compound; space group; case; functional; minimum vertical separation between the two lowest conduction bands near the CBM (HSE06, up to 5 eV) [eV]
irarsite (IrAsS); P213; carriers: electrons; HSE; 0.47